At the DFT-PBE level, tetragonal SrRe2P2 in I4/mmm, no. 139 shows a unit cell volume of 192.4 Å³ and a number of formula units Z of 2.
At the SevenNet-0 (machine-learned potential) level, tetragonal BaGeP2 in I-42d, no. 122 shows a unit-cell volume (Z = 4) of 419.2 Å³.
At the DFT-r2SCAN level, Pr2ReC2 in Pnma shows a volume of the unit cell (20 atoms) of 375.8 Å³ and a volume per atom of 18.79 Å³.
At the DFT-HSE06 level, monoclinic ordered BaSn0.5Ge0.5O3 in P2_1, no. 4 shows a volume of the unit cell of 356.1 Å³, a number of atoms in the cell of 20 and a volume per atom of 17.81 Å³.
At the optB88-vdW level, trigonal ordered Mo0.25W0.75Se1.75Te0.25 in P3m1, no. 156 shows a unit-cell volume (12 atoms) of 261.3 Å³.
At the DFT-r2SCAN level, monoclinic Nd5Co2O12 in C2/m, no. 12 shows a unit cell volume (38 atoms) of 527.8 Å³.
According to DFT-r2SCAN, trigonal Mg3S2Se in P3m1, no. 156 has a cell volume (Z = 2) of 286.2 Å³ and a volume per atom of 23.85 Å³.
According to DFT (LDA), trigonal PbGeBr6 in P312, no. 149 has a cell volume V (8 atoms) of 256.9 Å³.
At the DFT-r2SCAN level, Rb4(NO2)I3 in C2 shows a unit cell volume (20 atoms) of 774.8 Å³ and a volume per atom of 38.74 Å³.
According to DFT-PBE, cubic Ge5HfN8 in F-43m, no. 216 has a unit cell volume (56 atoms) of 610.9 Å³.
According to r2SCAN+rVV10, trigonal WMoTe2Se2 in P-3m1, no. 164 has a conventional cell volume of 276.4 Å³, a number of formula units Z of 2 and a volume per atom of 23.03 Å³.
According to PBE+U, tetragonal Sr2LaCr3O8 in P4/mmm, no. 123 has a unit cell volume of 185.4 Å³, a number of formula units Z of 1 and a volume per atom of 13.24 Å³.
At the DFT-r2SCAN level, Na2As3 in Fmmm shows a conventional cell volume of 982.4 Å³, a number of formula units Z of 8 and a volume per atom of 24.56 Å³.
According to MACE-MPA-0 (machine-learned potential), monoclinic V2IrTe6 in C2/m, no. 12 has a unit cell volume (18 atoms) of 456.5 Å³.
According to DFT-PBEsol, monoclinic Fr2In2I3Br in Pm, no. 6 has a unit cell volume of 373.6 Å³ and a number of formula units Z of 1.
According to DFT-PBE, rhombohedral AlH3 in R-3c, no. 167 has a unit cell volume (hexagonal axes) of 205.1 Å³ and a number of atoms in the cell of 24.
According to DFT (LDA), trigonal BaSi2 has a volume of the conventional unit cell (Z = 1) of 72.13 Å³ and a volume per atom of 24.04 Å³.
At the DFT-r2SCAN level, Ba(SCN)2 in C2/c shows a unit cell volume (28 atoms) of 606.5 Å³ and a volume per atom of 21.66 Å³.
At the MS-B86bl level, tetragonal BaCa4Cd in P4/mmm, no. 123 shows a conventional cell volume (6 atoms) of 258.2 Å³.
According to optB88-vdW, rhombohedral InAlO3 in R32, no. 155 has a unit cell volume (hexagonal axes) of 329.4 Å³ and a number of formula units Z of 6.
At the DFT-PBEsol level, tetragonal Ti4CrCu3 in P4/mmm, no. 123 shows a conventional cell volume (Z = 1) of 111.1 Å³.
At the r2SCAN+SOC level, InGa2 in I4/mmm shows a cell volume V of 124.2 Å³ and a number of formula units Z of 2.
According to DFT-r2SCAN, cubic SrSnO3 has a unit-cell volume (Z = 1) of 67.27 Å³ and a volume per atom of 13.45 Å³.
At the SevenNet-l3i5 (machine-learned potential) level, orthorhombic ZrO2 in Pbcn, no. 60 shows a unit cell volume (Z = 12) of 476.9 Å³.